According to DFT-r2SCAN, Ni [Fm-3m] has a unit cell volume (4 atoms) of 42.09 Å³.
According to DFT-PBEsol, Y$_3$ScC$_2$Se$_2$ [No. 156] has a unit cell volume (8 atoms) of 149.6 Å³ and a volume per atom of 18.70 Å³.
According to PET-MAD-S 1.6 (machine-learned potential), Cs$_2$LaAgI$_6$ [No. 164] has a volume of the unit cell (Z = 1) of 450.9 Å³.
According to r2SCAN+rVV10, TiNiGe [Pnma] has a unit cell volume of 163.1 Å³ and a number of atoms in the cell of 12.